First-principles data

| Crystal | Symmetry | Method | G0W0 correction to the HSE06 band gap [eV] |
|---|---|---|---|
| ordered ZnSe0.8S0.2 | R3m | derived from G0W0@HSE06 | 0.54 |